Simulation summary

Compound	Space group	Functional	Remark	Magnetic moment per formula unit [μB]
Ba3SrCu8Te8 (barium strontium copper telluride)	No. 6	r2SCAN meta-GGA	-	0.00
Li-Sm-Bi compound Li3SmBi2	No. 164	HSE06 hybrid DFT	other calculations of this phase find no net moment	5.61
AgBi3O4I2	No. 38	HSE06 hybrid DFT	-	0.00
AgGaP2Se6	No. 163	r²SCAN+D4	-	0.00